DFT results

SevenNet-0 (machine-learned potential) run on KO3Br (#160) finished: unit cell volume (hexagonal axes) = 277.7 Å³, number of formula units Z = 3
r2SCAN+rVV10 run on niobium diselenide (#190) finished: conventional cell volume = 980.7 Å³, number of formula units Z = 14
r2SCAN+U run on KLiNi2O4 (#14) finished: unit cell volume = 159.8 Å³, number of formula units Z = 2, volume per atom = 9.990 Å³
GGA-PBEsol run on SnTaO3 (#5) finished: unit cell volume (20 atoms) = 334.2 Å³, volume per atom = 16.71 Å³
MACE-MPA-0 (machine-learned potential) run on rhombohedral iron(III) fluoride (#167) finished: unit cell volume (hexagonal axes) = 352.4 Å³, number of atoms in the cell = 24
PET-MAD-S 1.6 (machine-learned potential) run on Hf2TiGeO8 (Cmmm) finished: volume of the unit cell = 268.4 Å³, number of formula units Z = 2, volume per atom = 11.18 Å³
PET-MAD-S 1.6 (machine-learned potential) run on Sc4Zn3Ga (#166) finished: unit cell volume (hexagonal axes) = 445.4 Å³, number of atoms in the cell = 24
GGA-PBE run on CoIrNi2Si4 (#6) finished: unit cell volume = 102.1 Å³, number of formula units Z = 1, volume per atom = 12.76 Å³
PET-OMat-S (machine-learned potential) run on Cu3Au-type TiPt3 finished: volume of the unit cell = 61.40 Å³, number of atoms in the cell = 4
r²SCAN run on In2Ga5N7 (R3m) finished: cell volume (hexagonal axes, 42 atoms) = 529.1 Å³
r²SCAN run on Ce2Y2O7 (#227) finished: conventional cell volume = 1277 Å³, number of formula units Z = 8
GGA-PBEsol run on MgCeCu2 (#194) finished: unit cell volume = 149.0 Å³, number of atoms in the cell = 8
PET-OMat-S+D3(BJ) (machine-learned potential) run on Al3Se2S (P3m1) finished: volume of the conventional unit cell = 281.0 Å³, number of formula units Z = 2, volume per atom = 23.42 Å³
GGA-PBEsol run on Pb3As2O8 (#5) finished: volume of the conventional unit cell (26 atoms) = 394.8 Å³, volume per atom = 15.19 Å³
r²SCAN run on BaCaIrH5 (P4/nmm) finished: cell volume V (16 atoms) = 225.0 Å³
PET-MAD-S 1.6 (machine-learned potential) run on MgGeSn2N4 (#82) finished: cell volume V = 227.3 Å³, number of atoms in the cell = 16
SCAN+rVV10 run on Zn2Sc2S2Se3 (P-3m1) finished: conventional cell volume (Z = 1) = 208.9 Å³
r²SCAN run on Ti2FeSi2 (#12) finished: volume of the conventional unit cell = 279.0 Å³, number of atoms in the cell = 20
LDA run on H2HgNCl (#51) finished: volume of the unit cell = 137.9 Å³, number of atoms in the cell = 10, volume per atom = 13.79 Å³
r²SCAN run on rock-salt TiC (Fm-3m) finished: conventional cell volume (Z = 4) = 81.06 Å³
GGA-PBEsol run on HfV3Ga2C2 (#156) finished: unit cell volume = 101.1 Å³, number of atoms in the cell = 8, volume per atom = 12.63 Å³
r²SCAN run on Gd8Sn3O8 (#12) finished: unit cell volume = 749.7 Å³, number of formula units Z = 2
HSE06+D3 run on zirconium dodecaboride (#225) finished: volume of the conventional unit cell = 390.5 Å³, number of formula units Z = 4
GGA-PBEsol run on KRbO2 (#44) finished: unit-cell volume (8 atoms) = 162.8 Å³